{"formula": "monolayer SnO on TiSe2", "xc": "r²SCAN+rVV10", "unrelaxed interfacial cleavage energy [J/m^2]": 0.237, "vertical distance between the monolayer and the surface [Å]": 3.53, "work function Φ of the contact [eV]": 5.52, "vacuum level shift on adding the 2D layer [eV]": -0.356}
{"formula": "AsI3", "sg": "R-3", "xc": "r²SCAN+rVV10", "phonon cutoff frequency [cm^-1]": 215, "highest LO phonon frequency at Γ [cm^-1]": 215, "average phonon frequency ⟨ω⟩ [cm^-1]": 89, "Debye temperature from the mean phonon frequency [K]": 170, "maximum phonon gap [cm^-1]": 24, "zero-point vibrational energy [meV atom⁻¹]": 16.5}
{"formula": "CuCdAlTe3", "sg": "I-42d", "xc": "DD-r²SCANH with spin-orbit coupling", "smallest vertical gap relative to the band gap E_g, both from DD-r2SCANH [eV]": 0.00}
{"formula": "CuGaSTe", "sg": "Cc, #9", "case": "(110) surface, Cu-terminated, with Te beneath, from the bulk band edges", "xc": "HSE", "surface EA [eV]": 3.86}
{"formula": "BeCdP4Sn2", "sg": "I-4, #82", "xc": "HSE", "calculated E_g [eV]": 1.59}
{"formula": "a-B61C21N18 (ρ = 2.033 g/cm³)", "xc": "r²SCAN+rVV10", "remark": "a learned potential made the glass", "harmonic heat capacity at 500 K [J/(g K)]": 1.50, "harmonic heat capacity at 600 K [J/(g K)]": 1.65}
{"formula": "Au3Rb3Sb2", "sg": "R-3m, #166", "xc": "r²SCAN+rVV10", "Rb root mean square displacement (1D RMSD) at 0 K [Å]": 0.058, "Au root mean square displacement (1D RMSD) at 0 K [Å]": 0.048, "Sb root mean square displacement (1D RMSD) at 0 K [Å]": 0.043}
{"formula": "Co2Mn3S8", "sg": "C2/m, #12", "xc": "HSE", "calculated smallest direct band-gap energy E_g,dir [eV]": 1.22}